compound & symmetry & case & theory & result \\
\hline
MgB2(0001) [P6/mmm] on a Na2O(111) [Fm-3m] substrate, coincidence cell 2 & - & - & r²SCAN+rVV10 & minimum atom–atom distance between film and substrate 2.66 angstrom \\
Al2AuZr2 & C2/m & - & r2SCAN & density of states at the Fermi level with spin-orbit coupling 0.42 per eV per atom \\
SrZrTeO6 & P-31c & - & r2SCAN & VB1–VB2 splitting 0.00 eV \\
PtCo5MoTa & P1 & - & PBEsol & density of electronic states g(E) within roughly 0.4 eV on either side of the Fermi level 0.837 states/eV per atom; spin polarization near the Fermi level -9.20 %; largest atomic spin magnetic moment 0.524 μ_B; total energy with respect to the Amm2-ordered phase -2.268 meV per atom \\
HfZrMnIr & F-43m & 193Ir Mössbauer spectrum & r2SCAN & isomer shift (IS) at the Ir site relative to Ir metal 1.80 mm/s; quadrupolar splitting for Ir 0.00 mm/s \\
InCrS3 & P21/m & - & r²SCAN+rVV10 & indium 5s occupation number per atom 1.0; normalized first moment of the occupied In 5s projected density of states about the VBM -6.22 eV; indium 5p occupation number per atom 1.5; chromium 3d occupation number per atom 4.7; normalized first moment of the occupied Cr 3d projected density of states about the VBM -2.15 eV; sulfur 3p occupation number per atom 4.6 \\
ordered Ba0.75Ca0.25Te & Cmmm & neutral oxygen interstitial defect, vs. pure elements, 32 atoms/cell & PBEsol & E_form -1.47 eV \\
TaZrHf2N4 & P2/m & - & r2SCAN & visible light transmittance of a 10 nm film 43 %; width of the hyperbolic frequency range 0.00 eV; mean imaginary part of the interband dielectric function from 800 to 2500 nm 35 \\